B-type yttrium oxide, chlorine-on-oxygen substitution ($\mathrm{Cl_{O}}$), site 2a at 0 0 0, in the growth that favours it most | r²SCAN with HSE06 band edges | E$_{form}$ at the VBM (q = +1): -3.33 eV
orthorhombic antiperovskite Ca$_3$AsN, arsenic vacancy ($\mathrm{V_{As}}$), in the growth that favours it most | r²SCAN with HSE06 band edges (remark: further charges may be stable) | E$_{form}$ at the VBM (q = +3): -1.09 eV | E$_{form}$ at the VBM (q = +2): -1.10 eV | E$_{form}$ at the VBM (q = +1): -0.61 eV | E$_{form}$ at the VBM (q = 0): 1.09 eV
MgSeO4 (space group Pnma), interstitial H, in equilibrium with the phases into which the crystal would decompose | r²SCAN with HSE06 band edges | E$_{form}$ at the VBM (q = +1): -1.67 eV | E$_{form}$ at the VBM (q = 0): 1.61 eV | E$_{form}$ at the VBM (q = -1): 5.00 eV
Ba$_4$MgSi$_2$N$_6$ (space group Fddd), silicon-on-magnesium antisite defect ($\mathrm{Si_{Mg}}$), in the growth that favours it most | r²SCAN with HSE06 band edges (remark: further charges may be stable) | E$_{form}$ at the VBM (q = +1): 1.11 eV | E$_{form}$ at the VBM (q = 0): 2.82 eV
titanyl sulfate (TiO(SO$_4$)) (space group Pnma), oxygen vacancy ($\mathrm{V_{O}}$), site 4a at 0 0 0, in the growth that favours it most | r²SCAN with HSE06 band edges (remark: further charges may be stable; The perfect crystal gains by a distortion that a defect or a carrier set off in another calculation, so it is probably unstable at 0 K, and these numbers are for the undistorted form) | E$_{form}$ at the VBM (q = +2): -3.82 eV | E$_{form}$ at the VBM (q = +1): -1.20 eV
Sr$_3$P$_6$O$_6$N$_8$ (space group P$\bar{3}$), carbon-on-nitrogen substitution ($\mathrm{C_{N}}$), site 2d at 1/3 2/3 0.58, in equilibrium with the phases into which the crystal would decompose | r²SCAN with HSE06 band edges (remark: further charges may be stable) | E$_{form}$ at the VBM (q = 0): 2.07 eV | E$_{form}$ at the VBM (q = -1): 3.44 eV
In$_2$GeSe (space group I$\bar{4}$2d), selenium-on-germanium antisite defect ($\mathrm{Se_{Ge}}$), in the growth that favours it most | r²SCAN+rVV10 with HSE06 band edges (remark: further charges may be stable) | E$_{form}$ at the VBM (q = +2): -0.76 eV | E$_{form}$ at the VBM (q = +1): -0.29 eV | E$_{form}$ at the VBM (q = 0): 0.20 eV
AgZnInSe$_3$ (space group Cm), aluminum-on-zinc substitution ($\mathrm{Al_{Zn}}$), in the growth that favours it most | r²SCAN+rVV10 with HSE06 band edges | E$_{form}$ at the VBM (q = +1): -0.27 eV | E$_{form}$ at the VBM (q = 0): 0.67 eV
Ba$_2$SrAs$_4$ (space group Fdd2), carbon-on-arsenic substitution ($\mathrm{C_{As}}$), site 16b at 0.08 0 0.01, in the growth that favours it most | r²SCAN+rVV10 with HSE06 band edges | E$_{form}$ at the VBM (q = +1): 2.63 eV | E$_{form}$ at the VBM (q = 0): 3.38 eV | E$_{form}$ at the VBM (q = -1): 4.41 eV
cadmium diarsenide (CdAs$_2$) (space group I4$_1$22), nitrogen-on-arsenic substitution ($\mathrm{N_{As}}$), in the growth that favours it most | r²SCAN+rVV10 with HSE06 band edges | E$_{form}$ at the VBM (q = +2): 2.79 eV | E$_{form}$ at the VBM (q = +1): 2.64 eV | E$_{form}$ at the VBM (q = 0): 2.54 eV | E$_{form}$ at the VBM (q = -1): 4.13 eV | E$_{form}$ at the VBM (q = -2): 5.41 eV
DyPSe3S (space group P-1), S(i), in the growth limit that most favours this defect | r²SCAN+rVV10 with HSE06 band edges | E$_{form}$ at the VBM (q = +2): 0.47 eV | E$_{form}$ at the VBM (q = 0): 0.87 eV | E$_{form}$ at the VBM (q = -2): 5.99 eV
3R-molybdenum diselenide, molybdenum vacancy ($\mathrm{V_{Mo}}$), in the growth that favours it most | r²SCAN+rVV10 with HSE06 band edges | E$_{form}$ at the VBM (q = -4): 7.76 eV